learned potential, on a structure that it relaxed and DFT didn't run on N2OsRe4Ti (P-6m2), (0001) slab finished: MLIP adsorption energy of H (MLIP-relaxed structure, no DFT relaxation) = -1.14 eV, MLIP adsorption energy of O (MLIP-relaxed structure, no DFT relaxation) = -2.27 eV, E_ads(H) − E_ads(O) from an MLIP (MLIP-relaxed structure, no DFT relaxation) = 1.13 eV
learned potential, on a structure that it relaxed and DFT didn't run on AsCoNb (Pnma), (010) slab finished: MLIP adsorption energy of H (MLIP-relaxed structure, no DFT relaxation) = -1.08 eV, MLIP adsorption energy of N (MLIP-relaxed structure, no DFT relaxation) = -2.23 eV, E_ads(H) − E_ads(N) from an MLIP (MLIP-relaxed structure, no DFT relaxation) = 1.14 eV